First-principles data

BaPbWO6 (P312) was studied in HSE06, where its calculated smallest direct gap equals 2.688 eV.
MnMoNb4 (P4/mmm, tetragonal) was studied in r2SCAN, where its permittivity at 633 nm (ε1) equals -2.5 and its permittivity at 633 nm (ε2) equals 34.
Al4PtRu3 (Pmmm, orthorhombic) was studied in r2SCAN, where its calculated band gap with spin-orbit coupling equals 0.00 eV.
Within HSE06, In3TlF10 (Pmma, orthorhombic) is found to have a calculated least direct gap of 5.00 eV, a calculated band gap with spin-orbit coupling of 5.00 eV and a calculated least direct gap with spin-orbit coupling of 5.00 eV.
Pd5Mn3 (Cmmm, orthorhombic) was studied in r2SCAN, where its net magnetic moment equals 0.53 μB per atom.
Within r2SCAN, CrY3S6 (Pnnm, orthorhombic) (at a temperature of 300 K) is found to have a frequency below which heat is carried in 100 nm grains (50%) of 84 cm-1 and a frequency below which heat is carried in 100 nm grains (90%) of 179 cm-1.
Within r2SCAN shifted to the HSE06 gap, Ca2ScPuO6 (P21/c) is found to have an onset of direct absorption at 1 per μm of 3.20 eV, a calculated onset above band gap of 0.08 eV, an onset of direct absorption at 10 per μm of 5.12 eV, a direct absorption at 589 nm of 0.00 per μm and an efficiency of an ideal solar cell 0.5 μm thick by direct absorption of 1.6 %.
Al4Pt2Co (R-3m, rhombohedral) ((0001)-plane biaxial strain: +1.2%) was studied in r2SCAN, where its volume equals 14.8 Å³ per atom.
Nb2W (P-1, triclinic) (lattice parameters set to WMo2 values) was studied in HISS, where its calculated band gap equals 0.00 eV.
VCrCsI6 (P312, trigonal) was studied in r2SCAN+U+rVV10, where its electrons per atom (filled shells, I 5p) equals 5.4 and its band centre from the valence band top (filled shells, I 5p) equals -2.25 eV.
AcLi2KCl6 (R3, rhombohedral) was studied in HSE06, where its calculated band gap equals 6.18 eV.
Ga3RhMg2 (P63/mmc, hexagonal) was studied in r2SCAN, where its colour CIELAB (L*) equals 81, its colour CIELAB (a*) equals 1, its colour CIELAB (b*) equals 3 and its colour CIELAB (C*) equals 3.
Al6PdRh5 (Immm, orthorhombic) was studied in r2SCAN, where its interband ε2 (0.5 eV) equals 59, its interband ε2 (0.75 eV) equals 29, its interband ε2 (1 eV) equals 20, its interband ε2 (1.25 eV) equals 17, its interband ε2 (1.5 eV) equals 15 and its interband ε2 (2 eV) equals 11.
Within r2SCAN with HSE06 band edges, Ba on K's site in KAsF6 (R-3m) (in the growth that favours it most) is found to have a formation energy with Fermi level in mid gap of -0.86 eV.
Within GAM, chalcopyrite CdGeAs2 is found to have a lowest optical phonon at the zone centre (negative if imaginary) of 47.59 cm⁻¹.
Within r2SCAN+rVV10, Bi2RuY6 (P-62m, hexagonal) is found to have an electrons per atom (filled shells, Y 4d) of 2.0, a band centre from the Fermi level (filled shells, Y 4d) of -1.70 eV, an electrons per atom (filled shells, Ru 4d) of 7.5, a band centre from the Fermi level (filled shells, Ru 4d) of -1.95 eV, an electrons per atom (filled shells, Bi 6s) of 1.6 and a band centre from the Fermi level (filled shells, Bi 6s) of -11.35 eV.
ZnSn2O2(PO4)2 (Fdd2) was studied in HSE06, where its calculated band gap equals 4.71 eV.
Within HSE06 + SOC, n-type conduction in Sr2GeSe2S2 (Ama2, orthorhombic) is found to have a Seebeck coefficient at 900 K (doping 1e+18 per cm³) of -558 μV/K, a Seebeck coefficient at 900 K (doping 1e+19 per cm³) of -361 μV/K, a Seebeck coefficient at 900 K (doping 1e+20 per cm³) of -177 μV/K and a Seebeck coefficient at 900 K (doping 1e+21 per cm³) of -46 μV/K.
Within r2SCAN+U, GeMoO4 (I41md, tetragonal) (remark: without LO-TO splitting) is found to have a highest zone-center phonon frequency of 801 cm⁻¹.
Within optPBE-vdW, Mg3Cu6AlGa2 (C2/m) is found to have a formation energy of -0.13 eV per atom.
Within r2SCAN, GdLa7O12 (I212121, orthorhombic) is found to have a field gradient Vzz (Gd) of -9.10 ×10²¹ V/m², a field gradient's asymmetry (Gd) of 0.12, a quadrupole coupling size (Gd) of 279 MHz and a highest NQR line (Gd) of 140 MHz.
Within PBEsol, BaGeAs2O8 (C2/m) is found to have a static dielectric constant of 12.2.
TiP (I41md) (no spin) was studied in r2SCAN, where its density equals 4.21 g/cm³, its cohesive energy equals 5.14 eV/atom and its states at Fermi level equals 1.094 per eV per atom. Measurements on TiP (P63/mmc) find a density of 4.269 g/cm³ (X-ray).
Within r2SCAN, amorphous Al0.61Hf0.39O1.695 (remark: a learned potential made the glass) is found to have a static dielectric constant of 12.731.